BVO4 (space group I-4) was studied in PET-MAD-S 1.6 (machine-learned potential), where its volume of the conventional unit cell (12 atoms) equals 161.9 Å³.